DFT results

| crystal | symmetry | functional | remark | total spin moment per formula unit [μB] |
|---|---|---|---|---|
| YbICl2 | C2/m | r2SCAN+rVV10 | - | 0.00 |
| ε-Bi2O3 | - | r2SCAN+rVV10 | - | 0.00 |
| RaBe2N2 | I4/mcm | r²SCAN | - | 0.00 |
| USiSe | I4/mmm | rev-vdW-DF2+SOC | - | 1.12 |
| Ti3FeRh4 | C2/m | r²SCAN | - | 3.22 |
| V3Cr13 | Amm2 | r²SCAN | - | 1.1 |
| CaVP2O7 | P-1 | r2SCAN+U | - | 0.00 |
| MnPtS4 | C2/m | r2SCAN+rVV10 | other calculations of this phase find no net moment | 3.0 |